We ran GGA-PBEsol on sodium disulfide (R3m, rhombohedral) and found that its lowest optical phonon at the zone centre (negative if imaginary) is 126.4 cm⁻¹.

We ran rVV10 on InGeSbSe4 (R3m) (+2.25% shear strain between [11-20] and [0001]) and found that its lowest optical phonon at the zone centre (negative if imaginary) is 35.75 cm⁻¹.

We ran HSE on Na2Cu2ZrTe4 (C2/m, monoclinic) and found that its lowest optical phonon at the zone centre (negative if imaginary) is 12.70 cm⁻¹.

When Fe2Pt3Ni (C2/m, monoclinic) is calculated with PET-OMat-S (machine-learned potential), the lowest optical phonon at the zone centre (negative if imaginary) is 87.00 cm⁻¹.

When HfZrNiS4 (Cm, monoclinic) (+2% (001) biaxial strain, out-of-plane dimension fixed) is calculated with PET-OMat-S+D3(BJ) (machine-learned potential), the lowest optical phonon at the zone centre (negative if imaginary) is 93.44 cm⁻¹.

We ran EAM (force field) on Ti3Cu2 (I4/mmm) (at 8 GPa) and found that its lowest optical phonon at the zone centre (negative if imaginary) is 155.8 cm⁻¹.

We ran GGA-PBEsol on Ni3GaSi2 (P6/mmm, hexagonal) and found that its lowest optical phonon at the zone centre (negative if imaginary) is 105.3 cm⁻¹, its resistivity from phonons at 300 K (in the basal plane) is 23.02 μΩ cm, its resistivity from phonons at 300 K (along c) is 6.050 μΩ cm, its electron-phonon coupling constant λ is 0.264 and its electrons' mean free path at 300 K is 11.45 nm.

When ordered Ga0.75Al0.25P0.5Sb0.5 (Cmm2, orthorhombic) (under uniaxial strain of +1.5% in the [001] direction) is calculated with GGA-PBEsol, the lowest optical phonon at the zone centre (negative if imaginary) is 60.32 cm⁻¹.

We ran GGA-PBEsol on ordered Sc0.5In0.5N (Cm, monoclinic) and found that its lowest optical phonon at the zone centre (negative if imaginary) is 97.13 cm⁻¹, its mean electronic relative permittivity is 6.840 and its long-wavelength refractive index (mean over directions) is 2.615.

When Pb4ZnSeTe4 (I4/mmm, tetragonal) is calculated with GFN1-xTB (tight binding), the lowest optical phonon at the zone centre (negative if imaginary) is -80.30 cm⁻¹.

When Li5CdCu4 (Cmmm, orthorhombic) is calculated with r²SCAN, the lowest optical phonon at the zone centre (negative if imaginary) is 55.95 cm⁻¹.

We ran SevenNet-0 (machine-learned potential) on Ta6O (C2/m, monoclinic) and found that its lowest optical phonon at the zone centre (negative if imaginary) is 39.43 cm⁻¹.